Simulation summary

Crystal; Method; Valence band offset of the film with respect to the substrate [eV]; Conduction band offset of the film with respect to the substrate [eV]; expt.
SiO₂(100) (P4₁2₁2)/tetragonal AlInP₂(100) [zincblende (110)] heterostructure; r2SCAN+rVV10 with HSE06 band edges; -3.69; 1.68; -
P63/mmc MoS2(0001) on P42/nmc HfO2(101); r2SCAN+rVV10 with HSE06 band edges; 2.71; -2.15; the interface of HfO2 with MoS2: conduction band offset = 1.52 eV (HfO2's edge is the higher, monolayer MoS2)